Computed values

hexagonal CaWN$_{2}$ in P6$_{3}$/mmc by DFT (PBE) => cell volume V (Z = 2) 91.04 Å³
orthorhombic Ca$_{2}$BiSb$_{2}$ in Immm by PBEsol+D3(BJ) => cell volume V 279.3 Å³, number of atoms in the cell 10
monoclinic WNb in P2$_{1}$/m by SCAN+rVV10 => cell volume V 65.92 Å³, number of atoms in the cell 4
orthorhombic Hf$_{3}$NbIn$_{2}$ in Cmmm by r2SCAN meta-GGA => cell volume V 250.8 Å³, number of atoms in the cell 12
orthorhombic AuAg$_{2}$CuIn$_{12}$ in Pmm2 by r2SCAN meta-GGA => cell volume V 391.6 Å³, number of atoms in the cell 16
monoclinic HfTi$_{3}$O$_{8}$ in Cm by GFN1-xTB (tight binding) => cell volume V 269.9 Å³, number of formula units Z 2
hexagonal LaPt$_{2}$ in P6/mmm by r2SCAN meta-GGA => cell volume V 68.97 Å³, number of atoms in the cell 3, volume per atom 22.99 Å³
triclinic PdPtTe$_{4}$O$_{10}$ in P-1 by rVV10 => cell volume V (Z = 1) 244.0 Å³